Simulation summary

formula; space group; theory; remark; result
VSiSe; P4/nmm; r2SCAN+rVV10; -; "unit cell volume (6 atoms) 100.0 Å³; volume per atom 16.67 Å³"
FePdF6; R-3; r²SCAN; -; volume of the conventional unit cell (hexagonal axes, Z = 3) 299.7 Å³
Ag4Cu; I4/mmm; HSE06; -; "unit cell volume (Z = 2) 166.1 Å³; volume per atom 16.61 Å³"
NbNi5; C2/m; r²SCAN; -; "volume of the conventional unit cell 138.1 Å³; number of formula units Z 2"
low-BaSi2O5; -; HSE06; -; volume of the unit cell (32 atoms) 488.3 Å³
Li26AgBi9; P6_3/mcm; r2SCAN+rVV10; -; conventional cell volume (Z = 2) 1505 Å³
MnPtTe2; Pmma; PBEsol; -; "conventional cell volume 164.9 Å³; number of atoms in the cell 8"
Rb3K3Te2SSe3; R3; SOGGA11; -; "volume of the conventional unit cell (hexagonal axes) 1802 Å³; number of formula units Z 3; volume per atom 50.06 Å³"
Zr2TiSnO8; P2; r²SCAN; -; "cell volume V 141.5 Å³; number of formula units Z 1; volume per atom 11.79 Å³"
ordered Hg0.5Zn0.5As2; Pc; HSEsol; -; "volume of the unit cell 294.8 Å³; number of atoms in the cell 12"
B2TeF6; P3_1; r2SCAN+rVV10; -; unit cell volume (27 atoms) 454.4 Å³
SrFe2Se6; P-31m; r²SCAN; doubtful; "volume of the conventional unit cell 226.1 Å³; number of atoms in the cell 9"
Ge3Pb4C5; P3m1; PET-OMat-S (machine-learned potential); -; "unit cell volume (Z = 1) 219.6 Å³; volume per atom 18.30 Å³"
BaIrAl4; Pmma; HSE06; -; unit cell volume (Z = 2) 255.8 Å³
FrRbK2Br4; P2/m; PET-MAD-S 1.6 (machine-learned potential); -; "unit cell volume 334.0 Å³; number of atoms in the cell 8"
Ir9(NH3)2(AsS)9; P21; rev-vdW-DF2; -; "cell volume (Z = 2) 1009 Å³; volume per atom 14.42 Å³"